Computed values

## a-Ga₂₂Se₇₈
r2SCAN+rVV10 results
remark: a learned potential made the glass; this method failed its lab check; its conductivities tend to be low
Allen-Feldman thermal conductivity at 300 K: 0.156 W/(m K)
thermal diffusivity at 300 K: 0.113 mm²/s

## a-Si₄₃N₂₇C₂₁H₉ (ρ = 2.429 g/cm³)
r2SCAN+rVV10 results
remark: a learned potential made the glass; this method failed its lab check; its conductivities tend to be low
Allen-Feldman thermal conductivity at 300 K: 1.08 W/(m K)
thermal diffusivity at 300 K: 0.585 mm²/s

## a-Zr₀.₅₇Mg₀.₂₉La₀.₁₄O₀.₆₅₆N₀.₆₅₆
r2SCAN+rVV10 results
remark: a learned potential made the glass; this method failed its lab check; its conductivities tend to be low
Allen-Feldman thermal conductivity at 300 K: 0.900 W/(m K)
thermal diffusivity at 300 K: 0.391 mm²/s

## amorphous 90.5Ta₂O₅-9.5GeO₂ (mol%)
r2SCAN+rVV10 results
remark: a learned potential made the glass; this method failed its lab check; its conductivities tend to be low
Allen-Feldman thermal conductivity at 300 K: 0.644 W/(m K)
thermal diffusivity at 300 K: 0.303 mm²/s

## a-Sb₄₀S₃₆Te₂₄
r2SCAN+rVV10 results
remark: a learned potential made the glass; this method failed its lab check; its conductivities tend to be low
Allen-Feldman thermal conductivity at 300 K: 0.178 W/(m K)
thermal diffusivity at 300 K: 0.140 mm²/s

## a-Ge₁₈Te₈₂
r2SCAN+rVV10 results
remark: a learned potential made the glass; this method failed its lab check; its conductivities tend to be low
Allen-Feldman thermal conductivity at 300 K: 0.127 W/(m K)
thermal diffusivity at 300 K: 0.112 mm²/s

## a-As₃₄Ge₃₀Te₃₆
r2SCAN+rVV10 results
remark: a learned potential made the glass; this method failed its lab check; its conductivities tend to be low
Allen-Feldman thermal conductivity at 300 K: 0.151 W/(m K)
thermal diffusivity at 300 K: 0.113 mm²/s

## amorphous 92TiO₂-8PbO (mol%)
r2SCAN+rVV10 results
remark: a learned potential made the glass; this method failed its lab check; its conductivities tend to be low
Allen-Feldman thermal conductivity at 300 K: 1.09 W/(m K)
thermal diffusivity at 300 K: 0.419 mm²/s

## a-Ge₁₂As₇S₈₁
r2SCAN+rVV10 results
remark: a learned potential made the glass; this method failed its lab check; its conductivities tend to be low
Allen-Feldman thermal conductivity at 300 K: 0.167 W/(m K)
thermal diffusivity at 300 K: 0.125 mm²/s

## amorphous 87.2GeO₂-10.3SiO₂-2.6La₂O₃ (mol%)
r2SCAN+rVV10 results
remark: a learned potential made the glass; this method failed its lab check; its conductivities tend to be low
Allen-Feldman thermal conductivity at 300 K: 0.604 W/(m K)
thermal diffusivity at 300 K: 0.315 mm²/s

## amorphous Si61Mg39 oxide
r2SCAN+rVV10 results
remark: a learned potential made the glass; this method failed its lab check; its conductivities tend to be low
Allen-Feldman thermal conductivity at 300 K: 1.02 W/(m K)
thermal diffusivity at 300 K: 0.492 mm²/s

## amorphous 92SiO₂-8ZrO₂ (mol%)
r2SCAN+rVV10 results
remark: a learned potential made the glass; this method failed its lab check; its conductivities tend to be low
Allen-Feldman thermal conductivity at 300 K: 0.884 W/(m K)
thermal diffusivity at 300 K: 0.527 mm²/s

## amorphous 82.6ZrO₂-8.7La₂O₃-8.7HfO₂ (mol%)
r2SCAN+rVV10 results
remark: a learned potential made the glass; this method failed its lab check; its conductivities tend to be low
Allen-Feldman thermal conductivity at 300 K: 0.934 W/(m K)
thermal diffusivity at 300 K: 0.382 mm²/s